DFT results

crystal, symmetry, theory, volume-specific absorption cross-section σ_abs/V of a small sphere in H₂O (400–700 nm) [μm²/μm³], volume-specific absorption cross-section σ_abs/V of a small sphere in H₂O (700–1350 nm) [μm²/μm³]
FeIr4CuGa2, P4/mmm, r2SCAN, 12, 5.4
Y3Mg3Cu2Au, P-62m, r2SCAN, 24, 5.7
Ni12SiSb3, P4/mmm, r2SCAN, 20, 3.1
YPd2Al9, I4_1/amd, r2SCAN, 11, 2.9
CaScPt2Ga2, P-3m1, r2SCAN, 19, 7.2
Ca2MgIn9, P4/mmm, r2SCAN, 8.0, 1.6
Ac3SiSe2, Immm, r²SCAN+rVV10, 14, 13
Y2PtAuGa4, Amm2, r2SCAN, 13, 4.3